F-43m ZnSe(110) on P21/c La2Si2O7(011) by r2SCAN+rVV10 with HSE06 band edges -> Ev(film) - Ev(substrate) 1.76 eV, Ec(film) - Ec(substrate) -2.85 eV
R-3m RbHoS2(11-20) on P63/mmc MoTe2(0001), fit 2 by r2SCAN+rVV10 with HSE06 band edges (remark: 4f levels left out) -> Ev(film) - Ev(substrate) -0.487 eV, Ec(film) - Ec(substrate) 1.46 eV
film of zinc germanium arsenide (110) (I-42d) on silver indium sulfide (110) (I-42d) by r2SCAN+rVV10 (remark: not checked against measurements) -> Ev(film) - Ev(substrate) 0.75 eV, Ec(film) - Ec(substrate) 0.55 eV
film of tetracalcium trialuminate (100) (I-43m) on magnesium oxide (100) (Fm-3m) by r2SCAN+rVV10 with HSE06 band edges -> Ev(film) - Ev(substrate) -1.02 eV, Ec(film) - Ec(substrate) -2.12 eV
film of RbTmS2(0001) (R-3m) on calcium sulfide (100) (Fm-3m) by r2SCAN+rVV10 with HSE06 band edges (remark: 4f levels left out) -> Ev(film) - Ev(substrate) 2.91 eV, Ec(film) - Ec(substrate) 2.70 eV
film of zirconia(110) (Pca2_1) on barium magnesium niobate (11-20) (P-3m1) by r2SCAN+rVV10 with HSE06 band edges -> Ev(film) - Ev(substrate) 0.179 eV, Ec(film) - Ec(substrate) 1.42 eV
film of silicon(100) (Fd-3m) on RuAl2(001) (Fddd) by r2SCAN+rVV10 with HSE06 band edges -> Ev(film) - Ev(substrate) -0.736 eV, Ec(film) - Ec(substrate) -0.214 eV
film of titanium dioxide (112) (I4_1/amd) on zinc selenide (110) (F-43m) by r2SCAN+rVV10 with HSE06 band edges -> Ev(film) - Ev(substrate) -2.73 eV, Ec(film) - Ec(substrate) -1.47 eV
film of nickel fluoride (100) (P4_2/mnm) on strontium titanate (110) (Pm-3m) by r2SCAN+rVV10 with HSE06 band edges -> Ev(film) - Ev(substrate) -0.500 eV, Ec(film) - Ec(substrate) 2.15 eV
film of aluminum arsenide (100) (F-43m) on neodymium metaborate (10-1) (C2/c) by r2SCAN+rVV10 with HSE06 band edges (remark: 4f levels left out) -> Ev(film) - Ev(substrate) 3.92 eV, Ec(film) - Ec(substrate) -1.54 eV
film of rubidium sulfide (110) (Fm-3m) on lanthanum chromite (001) (Pnma) by r2SCAN+rVV10 with HSE06 band edges -> Ev(film) - Ev(substrate) 0.24 eV, Ec(film) - Ec(substrate) -1.20 eV
film of barium tritelluride (001) (P-42_1m) on CaGeN2(001) (I-42d) by r2SCAN+rVV10 with HSE06 band edges -> Ev(film) - Ev(substrate) 0.09 eV, Ec(film) - Ec(substrate) -2.54 eV
film of Si3Ge(112) (P-4m2) [diamond structure (110)] on copper aluminum diselenide (110) (I-42d) by HSE (remark: not checked against measurements) -> Ev(film) - Ev(substrate) 0.87 eV, Ec(film) - Ec(substrate) -0.59 eV
F-43m ZnTe(110) on Pnma SnS(100) by r2SCAN+rVV10 with HSE06 band edges -> Ev(film) - Ev(substrate) -0.516 eV, Ec(film) - Ec(substrate) 0.290 eV
film of cadmium tin arsenide (110) (I-42d) on copper aluminum ditelluride (110) (I-42d) by r2SCAN+rVV10 (remark: not checked against measurements) -> Ev(film) - Ev(substrate) -0.19 eV, Ec(film) - Ec(substrate) -1.75 eV
film of HgCdTe2(001) (P-4m2) [zincblende (100)] on cadmium telluride (100) (F-43m) by r2SCAN+rVV10 (remark: not checked against measurements) -> Ev(film) - Ev(substrate) 0.20 eV, Ec(film) - Ec(substrate) -0.67 eV
P-4m2 AlInP2(112) [zincblende (110)] on P-4m2 InGaAs2(100) [zincblende (110)], fit 4 by r2SCAN+rVV10 with HSE06 band edges (remark: not checked against measurements) -> Ev(film) - Ev(substrate) -0.89 eV, Ec(film) - Ec(substrate) 0.74 eV
film of indium phosphide (110) (F-43m) on AlGaAs2(100) (P-4m2) [zincblende (110)], lattice match 3 by r2SCAN+rVV10 with dielectric-dependent hybrid r2SCAN band edges (remark: this method missed its lab check) -> Ev(film) - Ev(substrate) -0.10 eV, Ec(film) - Ec(substrate) -0.42 eV
P-3m1 Mg3Nb6O11(11-20) on P21/m ZrSe3(001) by r2SCAN+rVV10 with HSE06 band edges -> Ev(film) - Ev(substrate) 0.421 eV, Ec(film) - Ec(substrate) 0.656 eV
film of zinc sulfide (110) (F-43m) on K2PtS2(011) (Immm) by r2SCAN+rVV10 with HSE06 band edges -> Ev(film) - Ev(substrate) -1.33 eV, Ec(film) - Ec(substrate) -0.329 eV
film of TiPtGe(110) (F-43m) on lead titanate (100) (P4mm) by r2SCAN+rVV10 with HSE06 band edges -> Ev(film) - Ev(substrate) 2.10 eV, Ec(film) - Ec(substrate) 0.74 eV
film of lutetium orthovanadate (100) (I4_1/amd) on tin dioxide (110) (P4_2/mnm) by r2SCAN+rVV10 with HSE06 band edges -> Ev(film) - Ev(substrate) -0.202 eV, Ec(film) - Ec(substrate) 1.37 eV
film of AlGaAs2(001) (P-4m2) [zincblende (100)] on ruthenium diphosphide (101) (Pnnm) by r2SCAN+rVV10 with HSE06 band edges -> Ev(film) - Ev(substrate) -0.38 eV, Ec(film) - Ec(substrate) 0.32 eV
F-43m InP(100) on F-43m GaAs(100), fit 2 by HSE -> Ev(film) - Ev(substrate) -0.40 eV